[r2SCAN+rVV10] Br3Cl4Nb3S (P3m1): ΔEf = -1.44 eV per atom
[r2SCAN+rVV10] cubic AlAs (110) with a tetragonal Nb5Se4 (100) overlayer: shortest nearest-neighbor distance across the interface = 2.46 Å, interfacial dipole shift = -0.622 eV
[DFT (r2SCAN)] AuCIrY2 (P4/mmm): per-atom electron population of the occupied C(2p) states = 3.4, occupied C 2p band centre relative to EF = -4.21 eV
[r2SCAN+D4] Ga2MgS4 (C2/c): ΔEf = -1.10 eV per atom